Simulation summary

Heusler GaNbNi<sub>2</sub> by MACE-MPA-0 (a learned potential that was trained on PBE), at its own relaxed structure and not DFT's -> cell volume V 215.7 Å³, number of formula units Z 4, volume per atom 13.48 Å³
Y2Sc5GaN8 in P4/mmm by PBEsol -> volume of the unit cell (16 atoms) 189.4 Å³
orthorhombic AlFe in Cmcm by PBEsol -> cell volume (Z = 4) 98.89 Å³
monoclinic Pb<sub>4</sub>AsI<sub>5</sub> in C2/m by BLYP -> unit cell volume 925.3 Å³, number of atoms in the cell 20, volume per atom 46.26 Å³
HfTi2TaN4 in P-3m1 by r²SCAN -> unit cell volume 164.8 Å³, number of formula units Z 2
hexagonal NbC in P6<sub>3</sub>mc by PET-OMat-S (machine-learned potential) -> conventional cell volume (12 atoms) 157.9 Å³
CaLaIn4 in Imm2 by vdW-DF-C09 -> volume of the unit cell (Z = 2) 325.1 Å³
orthorhombic AgTlSeS in I2<sub>1</sub>2<sub>1</sub>2<sub>1</sub> by r²SCAN+rVV10 -> unit-cell volume 429.4 Å³, number of atoms in the cell 16
Ti2Mo6Al in C2/m by MACE-MPA-0 (machine-learned potential) -> cell volume V 283.8 Å³, number of atoms in the cell 18, volume per atom 15.77 Å³
rhombohedral Hf<sub>3</sub>S<sub>5</sub>Se in R3 by PET-OMat-S+D3(BJ) (machine-learned potential) -> unit cell volume (hexagonal axes) 596.2 Å³, number of formula units Z 3, volume per atom 22.08 Å³
cubic MgS<sub>2</sub> in Pa-3 by PET-OMAD-S (machine-learned potential) -> volume of the unit cell (Z = 4) 223.2 Å³
trigonal In<sub>2</sub>AgNi in P-3m1 by HSE06 -> unit-cell volume 80.70 Å³, number of atoms in the cell 4, volume per atom 20.17 Å³
monoclinic BiLiNa<sub>3</sub>Cs<sub>2</sub>As in Pm by r²SCAN+D3(BJ) -> volume of the conventional unit cell 276.3 Å³, number of atoms in the cell 8
cubic AgK in Fm-3m by r²SCAN+rVV10 -> unit cell volume 315.1 Å³, number of atoms in the cell 8, volume per atom 39.39 Å³
orthorhombic RuHfCu<sub>2</sub>S<sub>5</sub> in Pmn2<sub>1</sub> by r²SCAN+rVV10 -> cell volume V (72 atoms) 1209 Å³
tetragonal Hf<sub>3</sub>Si<sub>2</sub> in P4/mbm by r²SCAN -> unit cell volume 179.4 Å³, number of atoms in the cell 10, volume per atom 17.94 Å³
TaW2Mo2 in I4/mmm by EAM (force field) -> volume of the conventional unit cell 161.6 Å³, number of atoms in the cell 10, volume per atom 16.16 Å³
orthorhombic Cr<sub>2</sub>B<sub>3</sub> in Cmcm by r²SCAN+rVV10 -> conventional cell volume 153.7 Å³, number of formula units Z 4
Hg5Te4Se in R3m by r²SCAN -> cell volume V (hexagonal axes, 30 atoms) 1028 Å³
HgAl2Te4 in P-42m by mBEEF -> unit cell volume (7 atoms) 231.0 Å³
HfFe4Ge6 in I-42m by r²SCAN -> unit cell volume (Z = 2) 323.0 Å³, volume per atom 14.68 Å³
hexagonal ZrWGe<sub>2</sub> in P-6m2 by optB88-vdW -> conventional cell volume (Z = 1) 71.84 Å³, volume per atom 17.96 Å³
rhombohedral Zr<sub>3</sub>HfO<sub>8</sub> in R-3m by PBEsol -> cell volume V (hexagonal axes) 387.6 Å³, number of formula units Z 3, volume per atom 10.77 Å³
HfZrN2 in P-6m2 by PET-MAD-S 1.6 (machine-learned potential) -> unit cell volume (4 atoms) 47.08 Å³, volume per atom 11.77 Å³